As measured, ZnIn2Te4 (I-4) has a band gap of 1.4 eV (indirect, photoconductivity). ZnIn2Te4 (I-4) (on the r2SCAN+rVV10 structure) was studied in r2SCANh, where its calculated band gap Eg equals 1.87 eV. Within r2SCAN+rVV10, calcium zinc antimonide (CaZn2Sb2) (P-3m1) (remark: without LO-TO splitting) is found to have a highest phonon wavenumber at q = 0 (without LO–TO splitting) of 191 cm-1. tantalum tungsten molybdenum carbide (TaWMoC3) (R3) was studied in PBEsol+DMFT, where its calculated band gap Eg equals 0.00 eV. the AlInP2 (100) [P-4m2] [zincblende (110)]/HfO2 (110) [Pca2_1] interface was studied in r2SCAN+rVV10, where its work of separation equals 1.46 J/m2, its minimum interfacial distance equals 1.78 Å and its interfacial dipole equals 2.00 eV. In experiments on FeV2O4 (Fd-3m), the saturation moment per atom is 0.151 μB (spinel, 4 K). iron vanadium oxide (FeV2O4) (Fd-3m) was studied in optB86b-vdW, where its magnetic moment per atom equals 0.00 μ_B/atom. rhodium palladium boride (Rh4PdB2) (Ima2) was studied in r2SCAN, where its occupation n_4d per Rh atom equals 8.2, its DOS-weighted average of E − EF over occupied Rh 4d states equals -2.85 eV, its occupation n_4d per Pd atom equals 9.2, its DOS-weighted average of E − EF over occupied Pd 4d states equals -3.07 eV, its occupation n_2p per B atom equals 2.3 and its DOS-weighted average of E − EF over occupied B 2p states equals -4.86 eV. Within HSE06, a (001) slab of alpha-Y2Si2O7 (top layer O, then 2 O, from the bulk band edges) is found to have a surface ionization potential (IP) of 7.38 eV. Within r2SCAN, ordered W0.875Mo0.125 (R-3m) is found to have an intraband plasma frequency of 6.99 eV, a root-mean-square Fermi velocity of 8.80 ×10⁵ m/s, a resistivity–mean free path product (ρλ) of 9.81 ×10⁻¹⁶ Ω m², a minimum unscreened plasma frequency of 6.99 eV, a maximum plasma energy ħω_p of 6.99 eV and a resistivity scaling figure of merit ρλ for the best axis of 9.80 ×10⁻¹⁶ Ω m². the Sn (101) [I4_1/amd]/Si (111) [Fd-3m] interface was studied in r2SCAN+rVV10, where its minimum interfacial distance equals 2.62 Å. Experiment gives PbSe (clausthalite, cubic, Fm-3m) a density of 8.1 g/cm³ (single crystal). lead selenide (PbSe) (Cmcm) was studied in r2SCAN+rVV10 (remark: elastically unstable), where its calculated density equals 8.36 g/cc. In the lab, CaF2 (Fm-3m) shows a bulk modulus of 84.1 GPa (single crystal, 298 K, from single-crystal elastic constants). calcium fluoride (CaF2) (P4_2/mnm) was studied in r2SCAN, where its pressure coefficient of the band gap dE_g/dP equals 57.0 meV/GPa, its calculated dE_g/d ln V equals -4.01 eV, its calculated rate of change of the minimum vertical gap with the natural logarithm of volume equals -4.01 eV and its bulk modulus equals 70.4 GPa. Within r2SCAN, VNi9Sb2 (P4/mmm) is found to have a normalized volume derivative of the magnetic moment, (V/M)(dM/dV) of 4.22 and a bulk modulus of 196 GPa. ordered Ba0.05Sr0.2Ca0.75 (P4/mmm) was studied in r2SCAN, where its mean atoms-in-molecules (AIM) basin volume for Ba equals 42.7 Å^3, its mean atoms-in-molecules (AIM) basin volume for Sr equals 33.0 Å^3 and its mean atoms-in-molecules (AIM) basin volume for Ca equals 50.8 Å^3. a-HfO2–WO3–La2O3–Ta2O5 (61 mol% HfO2, 32.1 mol% WO3, 4.3 mol% La2O3, 2.7 mol% Ta2O5) was studied in r2SCAN (remark: a learned potential made the glass), where its static dielectric constant equals 16.129. Within r2SCAN, Ba3O2S (P-3m1) is found to have a bulk modulus B of 61 GPa. intermetallic CuZnBi (Cmcm) was studied in vdW-DF2, where its density of states within about 0.2 eV of the Fermi energy equals 0.273 states/eV per atom.